First-principles data

Hf3W on amorphous Al2O3 | r2SCAN with HSE06 band edges (remark: a learned potential made the glass; doubtful) | p-type SBH: 4.824 eV